Computed values

Bi2PdO4 (space group P4/ncc) was studied in r2SCAN, where its magnetic moment equals 0.00 μB per atom.

Nd3Os4Ge13 (space group Pm-3n) was studied in r2SCAN (remark: metallic, and in good metals electrons carry most of the heat), where its K/G equals 1.82, its v_l equals 4.80 km/s, its speed of sound (transverse waves) equals 2.71 km/s, its average sound velocity equals 3.01 km/s, its Debye temperature equals 336 K and its theoretical minimum κ_L equals 0.80 W m⁻¹ K⁻¹.

FeRhIr2 (space group I4/mmm) was studied in r2SCAN, where its magnetic moment equals 0.87 μB per atom.

BaPtGe3 (space group I4mm) was studied in PBEsol, where its DOS within ~0.2 eV of E_F equals 0.348 states/eV per atom.